Simulation summary

r²SCAN gives BaNb8O14 [Pbam] a G-modulus of 113 GPa, a Young modulus of 283 GPa, a lateral contraction ratio ν of 0.25, a density ρ of 6.39 g/cm^3, a bulk modulus (K) of 189 GPa and a universal elastic anisotropy (AU) of 0.23.
r²SCAN gives Sc2SiSe [Cmcm] a G-modulus of 62.5 GPa, a Young modulus of 153 GPa, a lateral contraction ratio ν of 0.22, a density ρ of 4.26 g/cm^3, a bulk modulus (K) of 92.2 GPa and a universal elastic anisotropy (AU) of 0.49.
r²SCAN predicts that Y4As3S [I4/mmm] has a G-modulus of 60.0 GPa, a Young modulus of 146 GPa, a lateral contraction ratio ν of 0.22, a density ρ of 5.34 g/cm^3, a bulk modulus (K) of 86.0 GPa and a universal elastic anisotropy (AU) of 0.53.
r2SCAN+rVV10 predicts that MgCdTeSe [Cc] has a G-modulus of 14.5 GPa, a Young modulus of 39.3 GPa, a lateral contraction ratio ν of 0.36, a density ρ of 4.69 g/cm^3, a bulk modulus (K) of 45.8 GPa and a universal elastic anisotropy (AU) of 1.1.
r2SCAN+rVV10 predicts that Sr3As4 [Fdd2] has a G-modulus of 26.2 GPa, a Young modulus of 65.3 GPa, a lateral contraction ratio ν of 0.25, a density ρ of 4.72 g/cm^3, a bulk modulus (K) of 43.1 GPa and a universal elastic anisotropy (AU) of 0.06.
r2SCAN+rVV10 predicts that C9H11Cu2N15 [P-1] has a G-modulus of 7.8 GPa, a Young modulus of 20.7 GPa, a lateral contraction ratio ν of 0.33, a density ρ of 1.98 g/cm^3, a bulk modulus (K) of 15.3 GPa and a universal elastic anisotropy (AU) of 4.6.
r²SCAN predicts that Sr2Ir4Sn3Sb [P-4m2] has a G-modulus of 36.6 GPa, a Young modulus of 99.5 GPa, a lateral contraction ratio ν of 0.36, a density ρ of 10.6 g/cm^3, a bulk modulus (K) of 117 GPa and a universal elastic anisotropy (AU) of 0.03.
r²SCAN predicts that Cu6AgIn [P-6m2] has a G-modulus of 37.0 GPa, a Young modulus of 102 GPa, a lateral contraction ratio ν of 0.37, a density ρ of 9.37 g/cm^3, a bulk modulus (K) of 132 GPa and a universal elastic anisotropy (AU) of 0.51.
r²SCAN gives Ca2PtInO6 [P21/c] a G-modulus of 64.0 GPa, a Young modulus of 170 GPa, a lateral contraction ratio ν of 0.32, a density ρ of 6.59 g/cm^3, a bulk modulus (K) of 159 GPa and a universal elastic anisotropy (AU) of 0.15.
r²SCAN predicts that Zr4Ni [I4/mmm] has a G-modulus of 39.3 GPa, a Young modulus of 105 GPa, a lateral contraction ratio ν of 0.33, a density ρ of 6.91 g/cm^3, a bulk modulus (K) of 105 GPa and a universal elastic anisotropy (AU) of 0.54.
r²SCAN predicts that Ti2CBi [P63/mmc] has a G-modulus of 54.2 GPa, a Young modulus of 142 GPa, a lateral contraction ratio ν of 0.31, a density ρ of 8.27 g/cm^3, a bulk modulus (K) of 122 GPa and a universal elastic anisotropy (AU) of 0.46.
r²SCAN predicts that Fe2Zn [P-3m1] has a G-modulus of 63.0 GPa, a Young modulus of 165 GPa, a lateral contraction ratio ν of 0.31, a density ρ of 8.12 g/cm^3, a bulk modulus (K) of 145 GPa and a universal elastic anisotropy (AU) of 5.9.